DFT results

At the DFT (r2SCAN) level, monoclinic Sc₂Mn₃Ni intermetallic [#12] shows a N(EF) of 0.89 per eV per atom.
At the DFT (r2SCAN) level, monoclinic Sc₂Zn₃In₃ intermetallic [#6] shows a N(EF) of 0.33 per eV per atom.
At the DFT (r2SCAN) level, tetragonal CaScB₁₂ (calcium scandium boride) [#123] shows a N(EF) of 0.097 per eV per atom.
At the DFT (r2SCAN) level, tetragonal La₂RuPt intermetallic [#123] shows a N(EF) of 0.27 per eV per atom.
According to DFT (r2SCAN), cubic TiCrRhZn intermetallic [#216] has a N(EF) of 0.056 per eV per atom.
At the DFT (r2SCAN) level, tetragonal La₂FeRhSi₂ (lanthanum iron rhodium silicide) [#115] shows a N(EF) of 0.77 per eV per atom.
At the DFT (r2SCAN) level, orthorhombic Sr₂Pd₆InP (strontium palladium indium phosphide) [#59] shows a N(EF) of 0.37 per eV per atom.
According to DFT (r2SCAN), tetragonal LaPdAl₆ intermetallic [#123] has a N(EF) of 0.24 per eV per atom.
According to DFT (r2SCAN), hexagonal ScNi₆P₄ (scandium nickel phosphide) [#187] has a N(EF) of 0.38 per eV per atom.
According to DFT (r2SCAN), orthorhombic Hf₃Rh₅ intermetallic [#65] has a N(EF) of 0.42 per eV per atom.
According to DFT (r2SCAN), MgPdGa [P-6m2] has a N(EF) of 0.26 per eV per atom.
At the DFT (r2SCAN) level, ScPt2Si3 [C2/m] shows a N(EF) of 0.39 per eV per atom.
At the DFT (r2SCAN) level, orthorhombic Sc₂Mo₄Si₅ (scandium molybdenum silicide) [#72] shows a N(EF) of 0.46 per eV per atom.
At the DFT (r2SCAN) level, tetragonal Ca₂Cu₃Ga₅ intermetallic [#115] shows a N(EF) of 0.32 per eV per atom.
According to DFT (r2SCAN), Nb12InSb3 [Pmmm] has a N(EF) of 1.06 per eV per atom.
At the DFT (r2SCAN) level, hexagonal BaPd₂Si (barium palladium silicide) [#194] shows a N(EF) of 0.57 per eV per atom.
According to DFT (r2SCAN), trigonal Hf₄Bi₂SbAs [#164] has a N(EF) of 0.28 per eV per atom.
According to DFT (r2SCAN), BaPt2P2 [I4/mmm] has a N(EF) of 0.48 per eV per atom.
According to DFT (r2SCAN), tetragonal Ti₂ReB₂ (titanium rhenium boride) [#127] has a N(EF) of 0.21 per eV per atom.
At the DFT (r2SCAN) level, tetragonal Zr₂AuGa intermetallic [#123] shows a N(EF) of 0.93 per eV per atom.
According to DFT (r2SCAN), hexagonal FeCoAs (iron cobalt arsenide) [#189] has a N(EF) of 0.28 per eV per atom.
At the DFT (r2SCAN) level, trigonal CaYIn intermetallic [#156] shows a N(EF) of 0.19 per eV per atom.
At the DFT (r2SCAN) level, orthorhombic La₃Rh₂Zn₉ intermetallic [#71] shows a N(EF) of 0.49 per eV per atom.
At the DFT (r2SCAN) level, rhombohedral CoCrTe₆ (cobalt chromium telluride) [#148] shows a N(EF) of 0.37 per eV per atom.